## monoclinic C10H6ClNO in P21/c, #14
r²SCAN+rVV10 results
cell volume: 766.8 Å³
number of atoms in the cell: 76
volume per atom: 10.09 Å³

## monoclinic Mg3ZnO4 in C2/m, #12
PET-OMAD-S+D3(BJ) (machine-learned potential) results
cell volume V: 147.8 Å³
number of formula units Z: 2
volume per atom: 9.235 Å³

## monoclinic Ga6NP3As2 in Pm, #6
MACE-MPA-0+D3(BJ) (machine-learned potential) results
unit cell volume (Z = 1): 232.0 Å³
volume per atom: 19.33 Å³

## MnAsO4 in Cmmm
r²SCAN+U results
unit cell volume: 121.3 Å³
number of formula units Z: 2

## WCo4Rh4 in Cm
PBEsol results
cell volume: 222.7 Å³
number of formula units Z: 2

## tetragonal Hf3TeSe in P4/mmm, #123
r²SCAN+rVV10 results
unit cell volume: 227.5 Å³
number of formula units Z: 2

## tetragonal HfONH in I4/m, #87
r²SCAN+D4 results
cell volume: 389.1 Å³
number of atoms in the cell: 32

## orthorhombic Pb3CdSn2Te6 in Cmmm, #65
SevenNet-0 (machine-learned potential) results
unit cell volume (24 atoms): 805.8 Å³

## o-phosphoric anhydride
r²SCAN results
conventional cell volume (Z = 8): 709.0 Å³

## Cu2Cl3 in Cc
r²SCAN results
volume of the conventional unit cell (Z = 4): 442.2 Å³

## tetragonal Mg2Sc2Ir4B in I4/mmm, #139
r²SCAN results
volume of the unit cell: 272.9 Å³
number of atoms in the cell: 18

## CsNO2 in P3121
r²SCAN results
unit cell volume (Z = 3): 243.5 Å³
volume per atom: 20.29 Å³

## hcp Sr in P63/mmc
CHGNet 0.3.0 (machine-learned potential) results
conventional cell volume: 109.7 Å³
number of atoms in the cell: 2
volume per atom: 54.84 Å³

## orthorhombic Ti2Nb2SeS in Imma, #74
HSE06+D3(BJ) results
volume of the unit cell (24 atoms): 387.9 Å³
volume per atom: 16.16 Å³

## tetragonal MgCoAs in P4/nmm, #129
r²SCAN results
cell volume V: 92.04 Å³
number of formula units Z: 2

## orthorhombic CaSc2Ni in Cmcm, #63
r²SCAN results
unit cell volume: 379.4 Å³
number of atoms in the cell: 16